La4MnCl5 [C2/m] by r2SCAN+rVV10 => magnetic moment 1.78 μB/formula unit
Sc2Fe12P7 [Pm] by r²SCAN => magnetic moment 7.90 μB/formula unit